First-principles data

Co1 Sb2 Ti6 [P-62m]; r²SCAN; total magnetic moment per atom: 0.0 μB/atom